r²SCAN gives La2Rh4SnSb3 (P-4m2) a density ρ of 8.97 g/cm^3, a formation energy with respect to competing phases of -4 meV/atom, a cohesive energy per atom of 4.98 eV per atom and a N(E_F) of 0.52 per eV per atom.